Simulation summary

[DFT-r2SCAN] CuLaGe (P6̄m2): bulk elastic modulus = 83 GPa
[r2SCAN+rVV10] BiSnSc₄Te₂ (P2/m): interband part of Im ε(ω) at a photon energy of 3 eV = 11, interband part of Im ε(ω) at a photon energy of 5 eV = 8.2
[r2SCAN+rVV10] VTe₃ (P2₁/m): V 3d electron count per atom (filled states) = 3.9, centre of gravity of the occupied V 3d states with respect to the Fermi energy = -1.47 eV, Te 5s electron count per atom (filled states) = 1.9, centre of gravity of the occupied Te 5s states with respect to the Fermi energy = -11.29 eV, Te 5p electron count per atom (filled states) = 4.2, centre of gravity of the occupied Te 5p states with respect to the Fermi energy = -2.97 eV
[DFT-r2SCAN] Sc4PdCu2In (R-3m): absorption cross section per unit volume of a small sphere in water from 400 to 700 nm = 22 μm²/μm³, absorption cross section per unit volume of a small sphere in water from 700 to 1350 nm = 9.7 μm²/μm³
[DFT (LDA)] Pt₂Pr (Fd3̄m): E_form = -1.03 eV per atom
[DFT-HSE06] potassium trichloride (R3̄m): E_form = -1.02 eV per atom
[r2SCAN+D3(BJ)] AlGaSr₂ (R3m): elastic stiffness c33 = 43.40 GPa, elastic stiffness c44 = 6.81 GPa, polycrystalline Poisson's ratio ν (Hill average) = 0.245, vL (polycrystal) = 3.878 km s⁻¹, isotropic aggregate VS = 2.254 km s⁻¹, elastic-constant Debye temperature TD = 228.1 K
[r2SCAN with HSE06's shift] glassy SiOH (atomic ratio Si:O:H = 74:7:19, density 2.153 g/cm³) (remark: a learned potential made the glass; this method failed a lab check: refractive index): index of refraction at 633 nm = 3.636